{"compound": "orthorhombic CdNi2", "space_group": "Pnma, No. 62", "method": "BEEF-vdW", "unit cell volume [Å³]": 169.5, "number of atoms in the cell": 12}
{"compound": "tetragonal BaSrHf2O6", "space_group": "P4/mmm, No. 123", "method": "LDA", "unit cell volume (10 atoms) [Å³]": 136.5, "volume per atom [Å³]": 13.65}